First-principles data

CdK₂HBr₅ (space group Cmc2₁) was studied in r2SCAN+rVV10, where its mean atomic volume equals 28 Å³/atom. Within DFT-r2SCAN, Sn₃ZnLa₅ (space group P6₃/mcm) is found to have a magnon bandwidth of 541 meV. Sn₄Pt (space group P4/nbm) was studied in DFT-r2SCAN, where its N_5d(EF) of Pt in states/(eV·Pt atom) equals 0.24, its N_5s(EF) of Sn in states/(eV·Sn atom) equals 0.11 and its N_5p(EF) of Sn in states/(eV·Sn atom) equals 0.37. C₇H₅KO₅S (space group P-1) was studied in r2SCAN+rVV10, where its elastic constant C24 equals -6.2 GPa, its elastic constant C25 equals -2.7 GPa, its elastic constant C26 equals -1.3 GPa, its elastic constant C34 equals -26.3 GPa, its elastic constant C35 equals -17.1 GPa and its elastic constant C36 equals 5.8 GPa.